Simulation summary

Within r2SCAN, ordered CdTe0.2Se0.8 in No. 156 is found to have a formation energy of -0.71 eV/atom.
Rb2LiAlF6 in No. 225 was studied in PET-MAD-S 1.6 (machine-learned potential), where its formation energy equals -3.47 eV/atom.
KCuSe in No. 63 was studied in PBEsol, where its formation energy equals -0.60 eV/atom.
Within r2SCAN+rVV10, Si2O3NH in P21 is found to have a formation energy of -2.25 eV/atom.
Within BEEF-vdW, ordered Hf0.25Zr0.5Ti0.25N in No. 47 is found to have a formation energy of -1.64 eV/atom.
KCuBr3 in No. 14 was studied in r2SCAN+U+rVV10, where its formation energy equals -1.07 eV/atom.
Within r2SCAN, a disordered solid solution of Cu1.8Ag0.2ZnSnS4 in No. 121 is found to have a formation energy of -0.56 eV/atom.
VMoN2 in No. 187 was studied in LDA (remark: doubtful: it includes the strain energy of another functional's geometry), where its formation energy equals -1.21 eV/atom.
Within r2SCAN, YbAu3Ga7 in R-3c is found to have a formation energy of -0.38 eV/atom.
Within PBEsol, B3P2Sb in P3m1 is found to have a formation energy of -0.03 eV/atom.
Within r2SCAN, MgPd3Zn3 in No. 166 is found to have a formation energy of -0.52 eV/atom.
Ag3AuO2 in R-3m was studied in LDA (remark: doubtful: it includes the strain energy of another functional's geometry), where its formation energy equals -0.06 eV/atom.
SrPd2Sb2 in P4/nmm was studied in r2SCAN, where its formation energy equals -0.83 eV/atom.
Pb3SnTi2O9 in No. 6 was studied in revTPSS (remark: doubtful: it includes the strain energy of another functional's geometry), where its formation energy equals -2.03 eV/atom.
BiInO4 in No. 65 was studied in HSEsol, where its formation energy equals -1.17 eV/atom.
Y4AuTeS2 in No. 10 was studied in r2SCAN, where its formation energy equals -1.71 eV/atom.